Calculated properties

According to r2SCAN+DMFT at 600 K with a fixed double counting, paramagnetic, with an assumed rate for phonons, Mg2MnGa3 in R-3m (double counting: fixed, bands: r2scan, kelvin: 600) has an electrical resistivity at 600 K from dynamical mean-field theory of 153 μΩ-cm.